r²SCAN predicts that Pd7AuGa2 (space group I4/mmm, #139) has a formation energy relative to the convex hull of 70 meV/atom, a cohesive energy (E_coh) of 4.14 eV per atom, a density of states at the Fermi energy of 0.36 per eV per atom, a bare electronic specific heat coefficient γ of 8.5 mJ/(mol K²), a density of 11.21 g/cm^3 and a formation energy with SOC of -0.357 eV per atom.
r²SCAN gives La2RhZnIn (space group P21/m, #11) a formation energy relative to the convex hull of 51 meV/atom, a cohesive energy (E_coh) of 4.08 eV per atom, a density of states at the Fermi energy of 0.47 per eV per atom, a bare electronic specific heat coefficient γ of 5.50 mJ/(mol K²) and a density of 7.28 g/cm^3.
r²SCAN+rVV10 gives HgCdS2 (space group Pna21, #33) a heat capacity Cv at 50 K of 40.0 J/(mol K), a heat capacity Cv at 100 K of 63.2 J/(mol K), a heat capacity Cv at 200 K of 86.0 J/(mol K), a heat capacity Cv at 298 K of 93.2 J/(mol K), a heat capacity Cv at 600 K of 98.0 J/(mol K) and a heat capacity Cv at 1000 K of 99.2 J/(mol K).
r²SCAN predicts that CuPt4Se8 (space group F-43m) has a formation energy relative to the convex hull of 22 meV/atom, a cohesive energy (E_coh) of 4.01 eV per atom, a density of states at the Fermi energy of 0.39 per eV per atom, a bare electronic specific heat coefficient γ of 12.0 mJ/(mol K²), a density of 8.58 g/cm^3 and a formation energy with SOC of -0.395 eV per atom.
r²SCAN predicts that La2TiO5 (space group Pnma) has a S_vib at 50 K of 13.6 J/(mol K), a S_vib at 100 K of 47.2 J/(mol K), a S_vib at 200 K of 118.4 J/(mol K), a S_vib at 298 K of 176.8 J/(mol K), a S_vib at 600 K of 300.0 J/(mol K) and a S_vib at 1000 K of 397.6 J/(mol K).
r²SCAN gives Sr2AgGeSi2 (space group Fmmm, #69) a formation energy relative to the convex hull of 1 meV/atom, a cohesive energy (E_coh) of 3.83 eV per atom, a density of states at the Fermi energy of 0.12 per eV per atom, a bare electronic specific heat coefficient γ of 1.74 mJ/(mol K²) and a density of 4.68 g/cm^3.
PBEsol+DMFT gives MgVFe4 (space group F-43m) a coefficient of the T-linear term in the electronic heat capacity of 79.02 mJ/(mol K²).
r²SCAN+rVV10 predicts that BaMgAgBi2 (space group I-4m2, #119) has a formation energy relative to the convex hull of 84 meV/atom, a cohesive energy (E_coh) of 3.03 eV per atom, a density of states at the Fermi energy of 0.39 per eV per atom, a bare electronic specific heat coefficient γ of 4.65 mJ/(mol K²), a density of 7.56 g/cm^3 and a formation energy with SOC of -0.573 eV per atom.
r²SCAN predicts that HfCoGa5 (space group P4/mmm, #123) has a formation energy relative to the convex hull of 0.0 meV/atom, a cohesive energy (E_coh) of 3.96 eV per atom, a density of states at the Fermi energy of 0.32 per eV per atom, a bare electronic specific heat coefficient γ of 5.32 mJ/(mol K²), a density of 8.88 g/cm^3 and a formation energy with SOC of -0.344 eV per atom.
r²SCAN+U gives Ag4Ni2F9 (space group C2/c) a formation energy relative to the convex hull of 64 meV/atom, a density of states at the Fermi energy of 0.47 per eV per atom, a bare electronic specific heat coefficient γ of 16.8 mJ/(mol K²) and a density of 5.68 g/cm^3.
r²SCAN+rVV10 predicts that YBiOS2 (space group P4/nmm, #129) has a S_vib at 50 K of 18.5 J/(mol K), a S_vib at 100 K of 54.0 J/(mol K), a S_vib at 200 K of 113.0 J/(mol K), a S_vib at 298 K of 155.5 J/(mol K), a S_vib at 600 K of 237.5 J/(mol K) and a S_vib at 1000 K of 300.0 J/(mol K).
r²SCAN gives MgAl2B6 (space group R-3m, #166) an average linear thermal expansion coefficient at room temperature of 8.295 ppm/°C, an average Grüneisen parameter at room temperature of 1.559, a Cp at room temperature of 139.77 J/(mol K) and an entropy at 298.15 K of 97.02 J/(mol K).
r²SCAN, quasi-harmonic to first order, at constant pressure, with the electrons' part, if any predicts that Sr4Re6O19 (space group I23, #197) has a CP (r²SCAN, T = 300 K) of 566 J/(mol K).
r²SCAN gives V6Zn7 (space group R-3m, #166) a cohesive energy (E_coh) of 3.03 eV per atom, a density of states at the Fermi energy of 0.52 per eV per atom, a bare electronic specific heat coefficient γ of 16.0 mJ/(mol K²) and a density of 7.09 g/cm^3.
r²SCAN predicts that La2Au4SnSb (space group P-3m1) has a formation energy relative to the convex hull of 21 meV/atom, a cohesive energy (E_coh) of 4.24 eV per atom, a density of states at the Fermi energy of 0.36 per eV per atom, a bare electronic specific heat coefficient γ of 6.80 mJ/(mol K²), a density of 11.2 g/cm^3 and a formation energy with SOC of -0.825 eV per atom.
r²SCAN+rVV10 predicts that TlPdNpTe3 (space group P21/m, #11) has a formation energy relative to the convex hull of 96 meV/atom, a cohesive energy (E_coh) of 3.92 eV per atom, a density of states at the Fermi energy of 0.40 per eV per atom, a bare electronic specific heat coefficient γ of 5.70 mJ/(mol K²), a density of 8.03 g/cm^3 and a formation energy with SOC of -0.665 eV per atom.